Calculated properties

PET-MAD, harmonic, on a structure that the potential relaxed and DFT didn't run on Ge2MoO7 in P2_1/c finished: upper edge divided by lower edge of the lowest-frequency gap in the phonon spectrum computed with a machine-learning force field (1 without a gap) = 1.06, vibrational zero-point energy calculated with a machine learning force field = 78.0 meV atom⁻¹, vibrational entropy at 298 K from a machine-learning potential = 161 J/(mol K)
PET-MAD, harmonic, on a structure that the potential relaxed and DFT didn't run on NbZn in P4/mmm finished: upper edge divided by lower edge of the lowest-frequency gap in the phonon spectrum computed with a machine-learning force field (1 without a gap) = 1, vibrational zero-point energy calculated with a machine learning force field = 30.1 meV atom⁻¹, vibrational entropy at 298 K from a machine-learning potential = 67.2 J/(mol K)
PET-MAD, harmonic, on a structure that the potential relaxed and DFT didn't run on TiAlAs2 in Pmn2_1 finished: upper edge divided by lower edge of the lowest-frequency gap in the phonon spectrum computed with a machine-learning force field (1 without a gap) = 1.08, vibrational zero-point energy calculated with a machine learning force field = 39.7 meV atom⁻¹, vibrational entropy at 298 K from a machine-learning potential = 113.2 J/(mol K)
PET-OMat, harmonic, on a structure that the potential relaxed and DFT didn't run on Y2HfSi in Pbcm finished: upper edge divided by lower edge of the lowest-frequency gap in the phonon spectrum computed with a machine-learning force field (1 without a gap) = 1.3, vibrational zero-point energy calculated with a machine learning force field = 26.4 meV atom⁻¹, vibrational entropy at 298 K from a machine-learning potential = 151.6 J/(mol K)
PET-OMat, harmonic, on a structure that the potential relaxed and DFT didn't run on ZnNi2GeO5 in P2_1/m finished: upper edge divided by lower edge of the lowest-frequency gap in the phonon spectrum computed with a machine-learning force field (1 without a gap) = 1.02, vibrational zero-point energy calculated with a machine learning force field = 64.1 meV atom⁻¹, vibrational entropy at 298 K from a machine-learning potential = 166.5 J/(mol K)
a learned potential, harmonic, on a structure that the potential relaxed and DFT didn't run on Sm4Ni2HfTiO12 in P2_1/m finished: upper edge divided by lower edge of the lowest-frequency gap in the phonon spectrum computed with a machine-learning force field (1 without a gap) = 1, vibrational zero-point energy calculated with a machine learning force field = 59.6 meV atom⁻¹, vibrational entropy at 298 K from a machine-learning potential = 432 J/(mol K)
a learned potential, harmonic, on a structure that the potential relaxed and DFT didn't run on Hf3Sn in I4/mmm finished: upper edge divided by lower edge of the lowest-frequency gap in the phonon spectrum computed with a machine-learning force field (1 without a gap) = 1, vibrational zero-point energy calculated with a machine learning force field = 21.1 meV atom⁻¹, vibrational entropy at 298 K from a machine-learning potential = 166.0 J/(mol K)
PET-MAD, harmonic, on a structure that the potential relaxed and DFT didn't run on Mg3Cd2O5 in P21/m finished: upper edge divided by lower edge of the lowest-frequency gap in the phonon spectrum computed with a machine-learning force field (1 without a gap) = 1, vibrational zero-point energy calculated with a machine learning force field = 61.0 meV atom⁻¹, vibrational entropy at 298 K from a machine-learning potential = 200 J/(mol K)
PET-MAD, harmonic, on a structure that the potential relaxed and DFT didn't run on ZnHf2O5 in Pnma finished: upper edge divided by lower edge of the lowest-frequency gap in the phonon spectrum computed with a machine-learning force field (1 without a gap) = 1, vibrational zero-point energy calculated with a machine learning force field = 65.5 meV atom⁻¹, vibrational entropy at 298 K from a machine-learning potential = 160.8 J/(mol K)
a learned potential, harmonic, on a structure that the potential relaxed and DFT didn't run on YPd5As in P4/mmm finished: upper edge divided by lower edge of the lowest-frequency gap in the phonon spectrum computed with a machine-learning force field (1 without a gap) = 1.05, vibrational zero-point energy calculated with a machine learning force field = 27.9 meV atom⁻¹, vibrational entropy at 298 K from a machine-learning potential = 245.7 J/(mol K)
a learned potential, harmonic, on a structure that the potential relaxed and DFT didn't run on SmCoSi2 in Cmcm finished: upper edge divided by lower edge of the lowest-frequency gap in the phonon spectrum computed with a machine-learning force field (1 without a gap) = 1, vibrational zero-point energy calculated with a machine learning force field = 40.6 meV atom⁻¹, vibrational entropy at 298 K from a machine-learning potential = 113.6 J/(mol K)
a learned potential, harmonic, on a structure that the potential relaxed and DFT didn't run on CaBe8N6 in C2/m finished: upper edge divided by lower edge of the lowest-frequency gap in the phonon spectrum computed with a machine-learning force field (1 without a gap) = 1, vibrational zero-point energy calculated with a machine learning force field = 109.4 meV atom⁻¹, vibrational entropy at 298 K from a machine-learning potential = 126 J/(mol K)
PET-MAD, harmonic, on a structure that the potential relaxed and DFT didn't run on Ca2La3Ge5 in P2_1/c finished: upper edge divided by lower edge of the lowest-frequency gap in the phonon spectrum computed with a machine-learning force field (1 without a gap) = 1, vibrational zero-point energy calculated with a machine learning force field = 22.8 meV atom⁻¹, vibrational entropy at 298 K from a machine-learning potential = 405 J/(mol K)
PET-MAD, harmonic, on a structure that the potential relaxed and DFT didn't run on YHf3N5 in Cmcm finished: upper edge divided by lower edge of the lowest-frequency gap in the phonon spectrum computed with a machine-learning force field (1 without a gap) = 1, vibrational zero-point energy calculated with a machine learning force field = 63.7 meV atom⁻¹, vibrational entropy at 298 K from a machine-learning potential = 186.3 J/(mol K)
a learned potential, harmonic, on a structure that the potential relaxed and DFT didn't run on Ni2Mn3O8 in Pmn2_1 finished: upper edge divided by lower edge of the lowest-frequency gap in the phonon spectrum computed with a machine-learning force field (1 without a gap) = 1, vibrational zero-point energy calculated with a machine learning force field = 76.4 meV atom⁻¹, vibrational entropy at 298 K from a machine-learning potential = 198 J/(mol K)
a learned potential, harmonic, on a structure that the potential relaxed and DFT didn't run on Ba2LaGaTe3Se2 in Ima2 finished: upper edge divided by lower edge of the lowest-frequency gap in the phonon spectrum computed with a machine-learning force field (1 without a gap) = 1.27, vibrational zero-point energy calculated with a machine learning force field = 19.5 meV atom⁻¹, vibrational entropy at 298 K from a machine-learning potential = 413.1 J/(mol K)
a learned potential, harmonic, on a structure that the potential relaxed and DFT didn't run on Ba4SI3 in R-3m finished: upper edge divided by lower edge of the lowest-frequency gap in the phonon spectrum computed with a machine-learning force field (1 without a gap) = 1.54, vibrational zero-point energy calculated with a machine learning force field = 17.4 meV atom⁻¹, vibrational entropy at 298 K from a machine-learning potential = 387.2 J/(mol K)
a learned potential, harmonic, on a structure that the potential relaxed and DFT didn't run on Na2PdH4 in I4/mmm finished: upper edge divided by lower edge of the lowest-frequency gap in the phonon spectrum computed with a machine-learning force field (1 without a gap) = 1.41, vibrational zero-point energy calculated with a machine learning force field = 123.1 meV atom⁻¹, vibrational entropy at 298 K from a machine-learning potential = 131.6 J/(mol K)
a learned potential, harmonic, on a structure that the potential relaxed and DFT didn't run on LiAuGe2Cl6 in Pa-3 finished: upper edge divided by lower edge of the lowest-frequency gap in the phonon spectrum computed with a machine-learning force field (1 without a gap) = 1.17, vibrational zero-point energy calculated with a machine learning force field = 33.2 meV atom⁻¹, vibrational entropy at 298 K from a machine-learning potential = 362 J/(mol K)
PET-MAD, harmonic, on a structure that the potential relaxed and DFT didn't run on Ca3TiO5 in P2_1/m finished: upper edge divided by lower edge of the lowest-frequency gap in the phonon spectrum computed with a machine-learning force field (1 without a gap) = 1.01, vibrational zero-point energy calculated with a machine learning force field = 62.2 meV atom⁻¹, vibrational entropy at 298 K from a machine-learning potential = 173.7 J/(mol K)
PET-OMat, harmonic, on a structure that the potential relaxed and DFT didn't run on ZnRu2O5 in Pmn2_1 finished: upper edge divided by lower edge of the lowest-frequency gap in the phonon spectrum computed with a machine-learning force field (1 without a gap) = 1, vibrational zero-point energy calculated with a machine learning force field = 69.9 meV atom⁻¹, vibrational entropy at 298 K from a machine-learning potential = 137.6 J/(mol K)
PET-OMat, harmonic, on a structure that the potential relaxed and DFT didn't run on Sr3VSb3 in C2/m finished: upper edge divided by lower edge of the lowest-frequency gap in the phonon spectrum computed with a machine-learning force field (1 without a gap) = 1.45, vibrational zero-point energy calculated with a machine learning force field = 19.4 meV atom⁻¹, vibrational entropy at 298 K from a machine-learning potential = 327.6 J/(mol K)
a learned potential, harmonic, on a structure that the potential relaxed and DFT didn't run on Sc5Ge3 in P6_3/mcm, element: Sc finished: upper edge divided by lower edge of the lowest-frequency gap in the phonon spectrum computed with a machine-learning force field (1 without a gap) = 1, vibrational zero-point energy calculated with a machine learning force field = 34.8 meV atom⁻¹, vibrational entropy at 298 K from a machine-learning potential = 240.0 J/(mol K), MLIP-predicted mean scandium phonon frequency = 202 cm⁻¹, √⟨u²⟩ per Cartesian direction for Sc at T = 298 K (machine-learned force field) = 0.078 Å
PET-MAD, harmonic, on a structure that the potential relaxed and DFT didn't run on Y3S5 in P2_1 finished: upper edge divided by lower edge of the lowest-frequency gap in the phonon spectrum computed with a machine-learning force field (1 without a gap) = 1.15, vibrational zero-point energy calculated with a machine learning force field = 37.0 meV atom⁻¹, vibrational entropy at 298 K from a machine-learning potential = 237.6 J/(mol K)
a learned potential, harmonic, on a structure that the potential relaxed and DFT didn't run on RhB in P6_3/mmc finished: upper edge divided by lower edge of the lowest-frequency gap in the phonon spectrum computed with a machine-learning force field (1 without a gap) = 1, vibrational zero-point energy calculated with a machine learning force field = 62.4 meV atom⁻¹, vibrational entropy at 298 K from a machine-learning potential = 39.6 J/(mol K)
PET-MAD, harmonic, on a structure that the potential relaxed and DFT didn't run on Zr2PtSb4 in P2_1/m finished: upper edge divided by lower edge of the lowest-frequency gap in the phonon spectrum computed with a machine-learning force field (1 without a gap) = 1, vibrational zero-point energy calculated with a machine learning force field = 23.7 meV atom⁻¹, vibrational entropy at 298 K from a machine-learning potential = 276.5 J/(mol K)
a learned potential, harmonic, on a structure that the potential relaxed and DFT didn't run on Ba2HfZrPd4 in P4/mmm finished: upper edge divided by lower edge of the lowest-frequency gap in the phonon spectrum computed with a machine-learning force field (1 without a gap) = 1.06, vibrational zero-point energy calculated with a machine learning force field = 18.7 meV atom⁻¹, vibrational entropy at 298 K from a machine-learning potential = 363.2 J/(mol K)
PET-MAD, harmonic, on a structure that the potential relaxed and DFT didn't run on Mg3O2Se in P4/mmm finished: upper edge divided by lower edge of the lowest-frequency gap in the phonon spectrum computed with a machine-learning force field (1 without a gap) = 1, vibrational zero-point energy calculated with a machine learning force field = 59.9 meV atom⁻¹, vibrational entropy at 298 K from a machine-learning potential = 129.6 J/(mol K)
a learned potential, harmonic, on a structure that the potential relaxed and DFT didn't run on La3NdNi2Ti2O12 in P-1 finished: upper edge divided by lower edge of the lowest-frequency gap in the phonon spectrum computed with a machine-learning force field (1 without a gap) = 1, vibrational zero-point energy calculated with a machine learning force field = 60.8 meV atom⁻¹, vibrational entropy at 298 K from a machine-learning potential = 418 J/(mol K)
PET-MAD, harmonic, on a structure that the potential relaxed and DFT didn't run on BaSnSb2S6 in C2/c finished: upper edge divided by lower edge of the lowest-frequency gap in the phonon spectrum computed with a machine-learning force field (1 without a gap) = 1.18, vibrational zero-point energy calculated with a machine learning force field = 32.5 meV atom⁻¹, vibrational entropy at 298 K from a machine-learning potential = 361 J/(mol K)
a learned potential, harmonic, on a structure that the potential relaxed and DFT didn't run on TaAlGe in Fdd2 finished: upper edge divided by lower edge of the lowest-frequency gap in the phonon spectrum computed with a machine-learning force field (1 without a gap) = 1.14, vibrational zero-point energy calculated with a machine learning force field = 37.2 meV atom⁻¹, vibrational entropy at 298 K from a machine-learning potential = 87.9 J/(mol K)
PET-MAD, harmonic, on a structure that the potential relaxed and DFT didn't run on Au2RuO6 in P-4n2 finished: upper edge divided by lower edge of the lowest-frequency gap in the phonon spectrum computed with a machine-learning force field (1 without a gap) = 1.3, vibrational zero-point energy calculated with a machine learning force field = 67.8 meV atom⁻¹, vibrational entropy at 298 K from a machine-learning potential = 190.8 J/(mol K)